{"formula": "1T-CrTe₂", "sg": "No. 164", "xc": "BLYP", "average volume per atom [Å3/atom]": 30.2}